Simulation summary

- cobalt triantimonide skutterudite: PET-OMat-S (machine-learned potential) unit-cell volume 757.0 Å³, number of formula units Z 8
- zinc-blende InP in F-43m: MACE-MPA-0 (machine-learned potential) unit-cell volume 213.8 Å³, number of formula units Z 4
- MgSiO3 in Ibam: DFT-HSE06 unit-cell volume 558.6 Å³, number of formula units Z 8
- Ca2MgSbBi in Cmc21: DFT-r2SCAN unit-cell volume 612.6 Å³, number of atoms in the cell 20
- NaGe2N3 in Cmc21: DFT-r2SCAN unit-cell volume (24 atoms) 293.8 Å³
- In-Pt-Ag-Ga compound InPtAgGa in F-43m: DFT-PBE unit-cell volume (16 atoms) 294.4 Å³
- Au2AgIn in I-4m2: PET-OMAD-S (machine-learned potential) unit-cell volume (8 atoms) 142.7 Å³, volume per atom 17.83 Å³
- niobium tungsten boride Nb2WB6 in R-3m: PET-OMat-S (machine-learned potential) unit-cell volume (hexagonal axes, Z = 3) 247.8 Å³
- Li2Ni2S3O12 in C2/c: r2SCAN+U unit-cell volume (Z = 4) 855.8 Å³
- magnesium cadmium tin telluride Mg12Cd2SnTe16 in Imm2: r2SCAN+rVV10 unit-cell volume (Z = 2) 2104 Å³, volume per atom 33.94 Å³
- Hf2Ti3NbN6 in P-3m1: DFT-r2SCAN unit-cell volume 125.3 Å³, number of formula units Z 1
- TiSrSi2O7 in Cmcm: DFT-PBEsol unit-cell volume (44 atoms) 546.1 Å³, volume per atom 12.41 Å³
- Rh-Ni-Al compound RhNi2Al3 in P4/mmm: r2SCAN+rVV10 unit-cell volume 73.12 Å³, number of formula units Z 1
- antimony sulfide in C2/m: PBE+D3(BJ) unit-cell volume 476.6 Å³, number of formula units Z 4
- sodium nickel copper arsenide Na2NiCuAs2 in P-6m2: SevenNet-l3i5 (machine-learned potential) unit-cell volume 119.5 Å³, number of formula units Z 1
- cadmium thiogallate in P-42m: HSE03 unit-cell volume 160.4 Å³, number of formula units Z 1
- InAsF6 in R-3: r2SCAN+rVV10 unit-cell volume (hexagonal axes) 346.3 Å³, number of formula units Z 3
- In2Bi2Te3S3 in Pm: rev-vdW-DF2 unit-cell volume 288.8 Å³, number of atoms in the cell 10
- ordered In2Se0.5S0.5 in Amm2: MACE-MPA-0 (machine-learned potential) unit-cell volume (12 atoms) 329.8 Å³, volume per atom 27.48 Å³
- ThAsTe in P4/nmm: r2SCAN+rVV10 unit-cell volume (6 atoms) 163.9 Å³
- Ti3Zr2N5 in R-3m: PET-OMat-S (machine-learned potential) unit-cell volume (hexagonal axes, 30 atoms) 319.2 Å³
- Ga3P2N in P3m1: PET-OMAD-S (machine-learned potential) unit-cell volume 102.2 Å³, number of formula units Z 1
- Ba4CaO5 in I4/m: DFT-PBEsol unit-cell volume 384.4 Å³, number of atoms in the cell 20
- Nb3MoCo12 in P4/mmm: DFT-PBE unit-cell volume (16 atoms) 189.4 Å³